First-principles data

Crystal	Space group	Case	Method	Result
tetragonal LiAg2PS4	I-42m, no. 121	F_S, growth conditions most conducive to defect formation	r²SCAN with HSE06 band edges	ΔH_f (E_F = E_VBM + E_g/2) 1.82 eV
VFePt	Cmcm	-	r²SCAN	vanadium electric field gradient (V_zz) 1.96 ×10²¹ V/m²; (V_xx − V_yy)/V_zz at the V site 0.98; magnitude of e²qQ/h at the V site 2.46 MHz; V NQR frequency ν_NQR (highest line) 0.472 MHz; iron electric field gradient (V_zz) 0.91 ×10²¹ V/m²; (V_xx − V_yy)/V_zz at the Fe site 0.58
CsY5S8	C2/m	-1.2% biaxial strain in the (001) plane	GGA-PBEsol	calculated E_g 1.92 eV
orthorhombic Sc3MgAl	Cmcm, no. 63	-	r²SCAN	average Bader volume of Sc 16.5 Å3; average Bader volume of Mg 14.3 Å3; average Bader volume of Al 42.5 Å3